Q: What does r2SCAN give for Ca3 Po4 Sr1 (Pm3̄m, #221)?
A: The hole mass (harmonic mean over directions) is 0.270 m_e, the shear modulus (Hill average) is 21.92 GPa, the Young's modulus (Hill average) is 54.20 GPa, the elastic constant C11 is 78.28 GPa and the elastic constant C12 is 12.22 GPa.

Task: estimate the rev-vdW-DF2 result for Br2 Mg2 Se1 (P3̄m1, #164).
Answer: hole mass (harmonic mean over directions) 0.526 m_e, shear modulus (Hill average) 16.34 GPa, Young's modulus (Hill average) 41.11 GPa, elastic constant C11 79.52 GPa and elastic constant C12 20.66 GPa

Q: What does WC give for Cd3 Pb1 Se1 Te3 (Pmm2, #25) (under biaxial strain of -0.5% in the (001) plane) (remark: doubtful)?
A: The hole mass (harmonic mean over directions) is 1.345 m_e.

Q: What does HSE06+D3(BJ) give for Bi1 Br2 S2 Sb1 (P1̄, #2) (remark: doubtful)?
A: The hole mass (harmonic mean over directions) is 0.936 m_e.

Task: estimate the r2SCAN result for As6 Ga7 P1 (I4̄m2, #119).
Answer: hole mass (harmonic mean over directions) 0.136 m_e

Q: What does PBEsol give for Au2 Hg1 S2 Se2 Si1 (C2, #5) (remark: doubtful)?
A: The hole mass (harmonic mean over directions) is 0.889 m_e.

Task: estimate the PBEsol result for Zn3Si2GeP6 (C2).
Answer: hole mass (harmonic mean over directions) 0.237 m_e

Task: estimate the r2SCAN result for Li3 Na1 S4 Ti1 (P4̄3m, #215).
Answer: hole mass (harmonic mean over directions) 1.819 m_e